Simulation summary

Crystal  Space group  Case  Functional  Remark  Result
FI₃  #36  -  PBEsol+D3(BJ)  -  enthalpy of formation -0.86 eV/atom
Mo2Be2C3  P63/mmc  -  r²SCAN  -  calculated density 6.70 g/cm3; ΔE vs. competing phases -6 meV atom⁻¹; cohesion energy 6.18 eV/atom; Fermi-level density of states 0.12 per eV per atom
CuAu-I ordered InGaAs2  P-4m2  Si on Ga's site next to a vacancy of Ga, an ordered alloy  HSE  Si_Ga–v_Ga(-2) can rearrange into a lower defect; Si_Ga–v_Ga can rearrange into a lower defect; v_Ga can rearrange into a lower defect  binding energy of the complex (Si_Ga⁺ + V_Ga³⁻ ⇌ (Si_Ga–V_Ga)²⁻, positive if bound) 0.88 eV
AgCuPt₂  #166  -  r²SCAN  -  σ_abs/V for a small spherical nanoparticle in water at λ = 400–700 nm 19 μm²/μm³; σ_abs/V for a small spherical nanoparticle in water at λ = 700–1350 nm 3.6 μm²/μm³
CoO₆RhYb₂  #12  -  r2SCAN+U  -  magnetic moment per atom 0.00 Bohr magnetons per atom
La3Pd4  P21/m  neutral Pd vacancy (next to 6 La and 3 Pd), 28-atom cell  r2SCAN+rVV10  -  average DOS within approximately ±0.4 eV of the Fermi level 0.605 states/eV per atom
NiRhAs  P4/nmm  (111) surface, no spin  r²SCAN  -  surface formation energy 1.38 J/m2
Al₂La₈Pd  #12  -  r²SCAN  -  ε_1 at 633 nm -8.7; absorptive part ε_2 of the complex permittivity for 633 nm light 25
Ca₈Cu₂In  #12  -  r²SCAN  -  imaginary part of the dielectric constant due to interband transitions at 0.5 eV 86; imaginary part of the dielectric constant due to interband transitions at 0.75 eV 56; imaginary part of the dielectric constant due to interband transitions at 1 eV 35; imaginary part of the dielectric constant due to interband transitions at 1.25 eV 23; imaginary part of the dielectric constant due to interband transitions at 1.5 eV 16; imaginary part of the dielectric constant due to interband transitions at 2 eV 9.1
cubic CdCl₃Cs  -  hole carriers  HSE06+SOC  -  Seebeck coefficient S at T = 600 K and doping concentration 1e+18 cm⁻³ 710 uV/K; Seebeck coefficient S at T = 600 K and doping concentration 1e+19 cm⁻³ 512 uV/K; Seebeck coefficient S at T = 600 K and doping concentration 1e+20 cm⁻³ 313 uV/K; Seebeck coefficient S at T = 600 K and doping concentration 1e+21 cm⁻³ 119 uV/K
AgCsHfSSe₂  #62  -  r2SCAN+rVV10  another defect is cheaper  lowest E_f (antisite pair) 1.68 eV
Zr2RuPdBi2  I-42d  -  r²SCAN  signs depend on the cell's orientation  d14 11.8 pC/N; d36 16.8 pC/N